Simulation summary

Calculations on MgZrTa2O8 (P2) with PBEsol yield an average distance from the Zr site to its 6 nearest neighbors of 2.093 angstrom.